First-principles data

Al27BeC20As [Cm], H at an interstitial site (H_i) by r2SCAN, against HSE06's band edges → donor ionisation energy (EC − ED) 0.59 eV, acceptor level position above Ev 0.72 eV, energy separation between the deepest defect level and the nearest band edge 0.59 eV, formation energy of H_i⁺ at the VBM relative to H2 gas 0.47 eV